When a neutral platinum vacancy (4-fold site) in Ba$_2$Pt$_3$PdGe$_4$ (P$\bar{4}$m2, no. 115) (30-atom cell, μ$_i$ = μ$_i$(pure element)) is calculated with GGA-PBEsol, the formation energy is 1.58 eV.
We ran optPBE-vdW on a neutral lanthanum vacancy in La$_2$Pd$_3$AuAs$_4$ (P$\bar{4}$m2, no. 115) (30-atom cell, μ$_i$ = μ$_i$(pure element)) (remark: doubtful: it includes the strain energy of another functional's geometry) and found that its formation energy is 4.14 eV.
When neutral aluminum on the nickel site (next to 6 Al and 4 Ni) in CaNi$_5$Al$_7$ (Imm2, no. 44) (26-atom cell, μ$_i$ = μ$_i$(pure element)) is calculated with HSE (remark: doubtful: it includes the strain energy of another functional's geometry), the formation energy is -0.26 eV.
We ran r²SCAN on a neutral iridium vacancy (5-fold site) in ThIr$_2$Ge$_2$ (P4/nmm, no. 129) (40-atom cell, μ$_i$ = μ$_i$(pure element)) and found that its formation energy is 1.96 eV.
When a neutral Ta interstitial in TaRu3B (Pm-3m) (40-atom cell, from the pure elements) is calculated with GGA-PBEsol, the formation energy is 4.99 eV.
When neutral phosphorus on the calcium site in CaRh$_4$P$_3$ (P4/mmm, no. 123) (32-atom cell, μ$_i$ = μ$_i$(pure element)) is calculated with SCAN+rVV10 (remark: doubtful: it includes the strain energy of another functional's geometry), the formation energy is 4.12 eV.
When neutral selenium on the tellurium site (site 1 of 3) in Cd$_3$SeTe$_2$ (P2, no. 3) (24-atom cell, μ$_i$ = μ$_i$(pure element)) is calculated with PET-OMat-S+D3(BJ) (machine-learned potential), the formation energy is -0.35 eV.
When a neutral zirconium self-interstitial in ZrSnS$_3$Se (Pmn2$_1$, no. 31) (24-atom cell, μ$_i$ = μ$_i$(pure element)) is calculated with rVV10, the formation energy is -4.04 eV.
We ran r²SCAN on a neutral germanium vacancy in B20 RuGe (under germanium-rich conditions) (remark: ends as Ru on Ge's site beside a vacancy of Ru) and found that its formation energy is 2.01 eV.
We ran vdW-DF-cx on a neutral Al-on-Y antisite in YAl (Pm-3m) (32-atom cell, Al-rich) (remark: doubtful: it includes the strain energy of another functional's geometry) and found that its formation energy is 0.27 eV.
When neutral niobium on the titanium site (next to 6 Nb and 8 Ti) in TiNb (I4/mmm, no. 139) (Ti-rich case, periodic cell with 32 atoms) is calculated with r²SCAN, the formation energy is -0.21 eV.
When a neutral sulfur vacancy in 1T-platinum disulfide (under sulfur-rich conditions) is calculated with r2SCAN+rVV10, the formation energy is 2.08 eV.
We ran PET-OMAD-S (machine-learned potential) on a neutral Sn vacancy (site 4 of 4) in Sn8GeSi7 (P-4) (32-atom cell, from the pure elements) and found that its formation energy is 1.40 eV.
We ran r2SCAN+rVV10 on a neutral Sn vacancy in SnIrTe (P21/c) (Sn-rich) and found that its formation energy is 4.16 eV.
We ran SCAN+rVV10 on a neutral As-on-Nb antisite (site 5 of 5) in TaNb5As2P4 (P1) (48-atom cell, from the pure elements) (remark: doubtful: it includes the strain energy of another functional's geometry) and found that its formation energy is 4.25 eV.
We ran HSE on neutral copper on the silicon site in Ba$_3$Cu$_3$Si$_2$ (R$\bar{3}$m, no. 166) (32-atom cell, μ$_i$ = μ$_i$(pure element)) (remark: doubtful: it includes the strain energy of another functional's geometry) and found that its formation energy is 2.08 eV.
We ran PET-OMat-S (machine-learned potential) on a neutral beryllium vacancy in BeNi$_2$Si (P4/mmm, no. 123) (32-atom cell, μ$_i$ = μ$_i$(pure element)) and found that its formation energy is 1.31 eV.
When a neutral sulfur vacancy in Zr$_5$Sb$_3$S (P$\bar{3}$1m, no. 162) (54-atom cell, μ$_i$ = μ$_i$(pure element)) is calculated with HSE (remark: doubtful: it includes the strain energy of another functional's geometry), the formation energy is 2.32 eV.
When neutral phosphorus on the nitrogen site in Ga$_2$AlN$_2$P (Imm2, no. 44) (30-atom cell, μ$_i$ = μ$_i$(pure element)) is calculated with r²SCAN, the formation energy is 1.26 eV.
We ran DFT-LDA on neutral palladium on the germanium site in La$_3$PdSn$_3$Ge$_2$ (P31m, no. 157) (27-atom cell, μ$_i$ = μ$_i$(pure element)) (remark: doubtful: it includes the strain energy of another functional's geometry) and found that its formation energy is -0.42 eV.
When a neutral yttrium vacancy in YVO$_4$ (yttrium orthovanadate) (I4$_1$/amd, no. 141) (under yttrium-rich conditions) is calculated with r²SCAN, the formation energy is 16.14 eV.
We ran r2SCAN+U on a neutral manganese vacancy in Li$_2$MnF$_4$ (C2/c, no. 15) (under manganese-rich conditions) and found that its formation energy is 4.99 eV.
We ran MACE-MPA-0 (machine-learned potential) on a neutral Ga interstitial in Ca2ZnGa3Al4 (P-4m2) (30-atom cell, from the pure elements) and found that its formation energy is 1.67 eV.
When a neutral iridium vacancy in IrRh (Pmmn, no. 59) (Ir-rich case, periodic cell with 32 atoms) is calculated with mBEEF (remark: doubtful: it includes the strain energy of another functional's geometry), the formation energy is 2.14 eV.
We ran BLYP on a neutral platinum vacancy (site 1 of 3) in Pt$_3$In (C2/m, no. 12) (In-rich case, periodic cell with 32 atoms) (remark: doubtful: it includes the strain energy of another functional's geometry) and found that its formation energy is -0.58 eV.
We ran r²SCAN on a neutral oxygen vacancy in orthorhombic bismuth tungstate (Pca2$_1$, no. 29) (4a position, fractional coordinates 0.24, 0.5, 0.78, oxygen-rich environment) and found that its formation energy is 3.85 eV.
We ran OFR2 on a neutral Al interstitial in HfRh2Al5 (I4/mmm) (40-atom cell, from the pure elements) (remark: doubtful: it includes the strain energy of another functional's geometry) and found that its formation energy is 1.43 eV.
We ran r²SCAN on a neutral zirconium vacancy in C15 ZrFe$_2$ (Fd$\bar{3}$m, no. 227) (under zirconium-rich conditions) and found that its formation energy is 3.31 eV.
We ran HSE on a neutral phosphorus vacancy (site 5 of 7) in Ga$_6$Al$_2$P$_7$Sb (P1, no. 1) (32-atom cell, μ$_i$ = μ$_i$(pure element)) (remark: doubtful: it includes the strain energy of another functional's geometry) and found that its formation energy is 3.64 eV.
When a neutral palladium vacancy in FePd$_2$Ni$_5$ (I4/mmm, no. 139) (32-atom cell, μ$_i$ = μ$_i$(pure element)) is calculated with r²SCAN, the formation energy is 1.27 eV.
When a neutral Si vacancy (site 2 of 5) in GeSi4 (I-4m2) (50-atom cell, Si-rich) is calculated with TPSS (remark: doubtful: it includes the strain energy of another functional's geometry), the formation energy is 3.62 eV.
We ran HSE on neutral phosphorus on the aluminum site (4-fold site) in Al$_2$NP (Pmn2$_1$, no. 31) (32-atom cell, μ$_i$ = μ$_i$(pure element)) (remark: doubtful: it includes the strain energy of another functional's geometry) and found that its formation energy is 2.23 eV.